Calculated properties

[r²SCAN] NiCO3 [R-3c]: unit-cell volume (hexagonal axes, Z = 6) = 267.5 Å³